First-principles data

Crystal  Symmetry  Functional  Bulk modulus [GPa]
Rh-Cd compound Rh3Cd  P6_3/mmc  PBEsol  215
Sc-Mg-Zn compound ScMgZn4  F-43m  r2SCAN  83
Ti-Zn-Ga compound Ti5Zn2Ga  I4/mmm  r2SCAN  115
Hf2Ni3Si4 (hafnium nickel silicide)  Cmce  r2SCAN  192